Simulation summary

compound	symmetry	case	observed	theory	remark	result
CrGa4	Im-3m	(321) surface, no spin	-	r2SCAN	-	surface energy σ 1.61 J m-2
Mo6Ta5Zr	C2/m	neutral vacancy on the Mo sublattice (V(Mo)) (14-fold site), 24 atoms/cell	-	r2SCAN	-	largest host-atom relaxation distance 0.150 Å
Al3CrHf2	R-3m	-	-	r2SCAN	-	EFG tensor eigenvalue Vzz for Hf 0.97 ×10²¹ V/m²; Hf quadrupolar asymmetry parameter ηQ 0.00; absolute value of the nuclear quadrupole coupling constant of hafnium 78.9 MHz; highest ν_NQR(Hf) 16.9 MHz; EFG tensor eigenvalue Vzz for Cr 2.80 ×10²¹ V/m²; Cr quadrupolar asymmetry parameter ηQ 0.00
Fe4S5	Cmcm	-	-	HSE06	doubtful: the result may owe much to the strain of another method's geometry	largest atomic spin magnetic moment 3.073 μ_B
NiPd2Ta	P4/mmm	-	-	PBEsol	-	net magnetic moment μ 0.06 μB per atom
Ba2SeS	Pmmn	-	-	r2SCAN+rVV10 shifted to the HSE06 gap	-	long-wavelength refractive index 2.15; ε∞ 4.62; refractive index at a wavelength of 589 nm 2.26; Δn (long-wavelength limit) 0.001; optical birefringence at 589 nm 0.001; Abbe no. 12
Bi2Sn3Te6	R-3m	-	-	HSE06	-	average volume per atom 33.8 A^3/atom
Al23V4	P6_3/mmc	(0001) surface, top layer half a layer of Al, then V and, on the other side, top layer half a layer of Al, then 4 Al	-	r2SCAN	-	mean surface excess energy per unit area 1.36 J m-2; directionally averaged mean tensile surface stress f 1.4 N/m
Al3MoPd12	P4/mmm	-	-	r2SCAN	-	saturation magnetisation μ_0M_s 0.028 T; DOS spin polarization at EF 15 %
vanadium dioxide (VO2)	C2/c	-	VO2 (phase not stated): Debye temperature 700 K (powder, calorimetric, insulating phase, evaluated at 150 K)	r2SCAN+U	-	B/G ratio 1.74; longitudinal wave speed cL 6.83 km s⁻¹; shear-wave speed cs 3.89 km s⁻¹; vm 4.33 km s⁻¹; TD 564 K; lower limit of lattice thermal conductivity 1.6 W/m·K
Cu2NiSc3Zn3	P-62m	-	-	r2SCAN	metallic, and in good metals electrons carry most of the heat	B/G ratio 3.22; longitudinal wave speed cL 4.93 km s⁻¹; shear-wave speed cs 2.31 km s⁻¹; vm 2.60 km s⁻¹; TD 308 K; lower limit of lattice thermal conductivity 0.84 W/m·K
N4SSr8	F-43m	-	-	r2SCAN+rVV10	-	electron population outside the atomic regions per formula unit 0.76